Computed values

| crystal | space group | system | method | remark | result | experimental value |
|---|---|---|---|---|---|---|
| LiMn3S4F2 | P-3m1 | - | DFT-r2SCAN | - | magnetic moment per atom 1.20 μB per atom | - |
| HfPdAg | C2/m | - | DFT-r2SCAN | - | average volume of hafnium atoms by Bader partitioning 13.6 Å3; average volume of palladium atoms by Bader partitioning 19.6 Å3; average volume of silver atoms by Bader partitioning 19.6 Å3 | - |
| ottemannite tin sesquisulfide | - | temperature: 600, carriers: holes, doping: 19 | DFT-r2SCAN | - | AMSET hole mobility along the second-best axis at 600 K 8 cm²/Vs; relative contribution of polar optical phonons to hole scattering in the pure crystal at 600 K 90 %; polar optical phonon scattering rate of holes in the pure crystal at 600 K 280.6 per ps; hole mobility at p = 10¹⁹ cm⁻³ and 600 K (AMSET) 6 cm²/Vs; σ (p = 10¹⁹ cm⁻³, 600 K, AMSET) 10 S/cm; peak thermoelectric power factor (PF) for holes along the most favorable axis calculated with AMSET at 600 K 9.2 μW/(cm K²) | - |
| CsCl-type CsBr | Pm-3m | - | DD-r2SCANH | - | theoretical smallest valence-to-conduction band gap at the same k-point 7.198 eV | band gap 7.3 eV (CsCl type, mostly low-temperature values) |
| cubic InSb(110) grown on orthorhombic CaCl₂(110) | - | - | r2SCAN+rVV10 with HSE06 band edges | - | VBO (film − the substrate) 3.95 eV; CBO (film − the substrate) -3.01 eV | - |
| Y₅Ge₃C | P6₃/mcm | (101̄2) surface plane, outermost layer a half layer of C, subsurface Ge | DFT-r2SCAN | - | out-of-plane displacement of outer carbon atoms (positive away from the slab centre) -1.66 Å | - |
| HfNb2As | Cmcm | - | DFT-r2SCAN | - | PDOS(E_F) of hafnium 5d orbitals per eV per atom of Hf 0.42; PDOS(E_F) of niobium 4d orbitals per eV per atom of Nb 0.58; PDOS(E_F) of arsenic 4s orbitals per eV per atom of As 0.007; PDOS(E_F) of arsenic 4p orbitals per eV per atom of As 0.045 | - |
| Y₅Ge₄ | Cmce | - | DFT-r2SCAN | - | ρλ figure of merit along the worst transport axis 324 ×10⁻¹⁶ Ω m² | - |
| K₃Cu₃As₂ | R3̄m | - | DFT-r2SCAN | without LO-TO splitting | ω_max(Γ) 292 cm-1 | - |
| WMn₂Al | Fm3̄m | - | DFT (LDA) | - | electronic DOS in a window of about ±0.2 eV centered on the Fermi energy 0.896 states/eV per atom; average Fermi velocity 2.352 10⁵ m/s; DOS spin polarization near E_F -45.83 %; maximum spin magnetic moment on a single atom 0.521 μB | - |
| Ge₂TeSe | R3̄m | - | DFT-r2SCAN | - | theoretical direct band gap 0.30 eV; theoretical band gap with SOC 0.15 eV | - |
| CdZn5SSe5 | Cm | neutral Zn vacancy (site 2 of 5), 36-atom cell | DFT (LDA) | doubtful | total magnetic moment per cell 0.254 μB; maximum spin magnetic moment on a single atom 0.071 μB | - |
| NaSr₅Ni₅O₁₅ | P1 | - | r2SCAN+U | - | density 5.19 g/cm³ | - |
| Fm-3m LaS(100) on Fm-3m PbSe(100) | - | - | r2SCAN+rVV10 | - | shortest distance across the interface 3.06 Å | - |
| tetragonal yttrium dicarbide | I4/mmm | [110] axis strained uniaxially by -2% | DFT-r2SCAN | - | lowest zone-center optical phonon frequency (negative if imaginary) 316.9 cm-1 | - |
| CrRu₆Ir₂ | C2/m | 99Ru Mössbauer spectroscopy | DFT-r2SCAN | - | ⟨δ⟩ relative to Ru metal 0.00 mm/s | - |